DFT results

Q: What does r²SCAN give for rhombohedral PdGeF6 (No. 148)?
A: The net moment per formula unit is 0.00 μB.

Q: What does r2SCAN+U give for monoclinic Li2CoO3 (No. 12)?
A: The magnetic moment per formula unit is 5.00 μB.

Q: What does r²SCAN give for tetragonal UCuBi2 (No. 129) (remark: not the ground state)?
A: The net moment per formula unit is 2.52 μB.

Q: What does r2SCAN+U give for CsAgCrO5 (P21/m)?
A: The total spin moment per formula unit is 0.00 μB.

Q: What does r²SCAN give for hexagonal Ti5CSb3 (No. 193)?
A: The net moment per formula unit is 0.00 μB.

Task: estimate the HSE result for orthorhombic CrCoB (No. 69).
Answer: magnetic moment 2.02 μB per formula unit

Task: estimate the r²SCAN result for monoclinic Pt4AlGe3 (No. 6).
Answer: total magnetic moment 0.00 μB/formula unit

Q: What does optPBE-vdW give for tetragonal MnGe4Se5 (No. 79) (remark: other calculations of this phase find no net moment)?
A: The total spin moment per formula unit is 5.0 μB.

Task: estimate the AM05 result for B19 TiAu.
Answer: net moment per formula unit 0.43 μB

Task: estimate the r2SCAN+rVV10 result for sudovikovite (PtSe2).
Answer: magnetic moment 0.00 μB per formula unit

Task: estimate the r²SCAN result for triclinic Ti3SnO7 (No. 2).
Answer: total magnetic moment 0.00 μB per formula unit

Q: What does r2SCAN+rVV10 give for orthorhombic BeAl2SiO6 (No. 62)?
A: The magnetic moment per formula unit is 0.00 μB.

Task: estimate the r2SCAN+rVV10 result for trigonal Rh3NiGa2 (No. 164).
Answer: total spin moment 1.82 μB/formula unit

Task: estimate the r²SCAN result for HfOsSi (P21/m).
Answer: net magnetic moment 0.00 μB per formula unit

Q: What does r²SCAN give for tetragonal CdS2 (No. 113)?
A: The magnetic moment is 0.00 μB per formula unit.

Q: What does r2SCAN+D4 give for trigonal ScAlTe3Cl (No. 164)?
A: The magnetic moment is 0.00 μB/formula unit.